Simulation summary

crystal, space group, case, functional, lowest zone-center optical phonon frequency (negative if imaginary) [cm-1]
InAu2Sb, #166, uniaxial strain ε = +0.8% along [1-100], DFT (PBEsol), 78.32